Computed values

formula & space group & system & method & remark & result \\
\hline
Cu$_3$VTe$_2$Se$_2$ & Cmm2, #35 & - & r2SCAN + spin-orbit coupling & The undoped crystal's own electrons and holes change the coefficient by 10 μV/K or more up to 10¹⁸ per cm³ at 600 K and up to 10¹⁹ at 900 K, and the second set's often at heavier doping and lower temperature too. Those values hang on the gap, and on giving electrons and holes the same relaxation time. r2SCAN usually makes a gap too narrow & intrinsic a-axis conductivity per unit relaxation time (σ$_a$/τ) at T = 600 K 0.017 ×10¹⁸ per Ω m s; intrinsic a-axis conductivity per unit relaxation time (σ$_a$/τ) at T = 900 K 0.27 ×10¹⁸ per Ω m s; σ$_{bb}$/τ at zero doping and T = 600 K 0.013 ×10¹⁸ per Ω m s; σ$_{bb}$/τ at zero doping and T = 900 K 0.22 ×10¹⁸ per Ω m s; intrinsic c-axis conductivity per unit relaxation time (σ$_c$/τ) at T = 600 K 0.012 ×10¹⁸ per Ω m s; intrinsic c-axis conductivity per unit relaxation time (σ$_c$/τ) at T = 900 K 0.19 ×10¹⁸ per Ω m s \\
CuIn3Sb2Te2 & P-4m2 & - & r2SCAN+rVV10 & - & largest principal value of the r2SCAN BTE lattice thermal conductivity tensor at 300 K 7.55 W/m-K; isotope effect P = κ$_{pure}$/κ$_{nat}$ − 1 on the lattice thermal conductivity at 300 K in vdW-corrected r2SCAN 0.82 % \\
Pd$_5$AuBi$_4$ & I4, #79 & - & r²SCAN & - & ⟨q$_{Bader}$⟩(Pd) -0.32 e; ⟨q$_{Bader}$⟩(Au) -0.41 e; ⟨q$_{Bader}$⟩(Bi) 0.50 e \\
Sr$_{24}$Hf$_3$MoO$_{32}$ & P4/mmm, #123 & - & r²SCAN & - & bulk modulus K 94 GPa \\
Ga$_4$TeS$_3$ & P3m1, #156 & (0001) plane strained biaxially by -0.75% & vdW-DF2 & - & volume 27 Å^3/atom \\
Zr$_2$CuIn & I4/mmm, #139 & - & r²SCAN & - & L* (CIELAB colour) 74; CIELAB a* (+ red, − green) 3; CIELAB b* 1; CIELAB chroma C* 3 \\
SrZn$_2$Al$_5$ & Immm, #71 & - & r2SCAN+D4 & - & electronic density of states near the Fermi level (within about 0.2 eV) 0.228 states/eV per atom \\
Hf$_2$Pd$_2$GaBi & P$\bar{4}$m2, #115 & - & r²SCAN & - & crystal density 11.38 g/cm3; mean nearest-neighbor separation 2.708 angstrom; a-axis length 4.442 angstrom; cell parameter along the c axis 6.275 angstrom; average of the 8 shortest interatomic distances from the Pd site 2.720 angstrom \\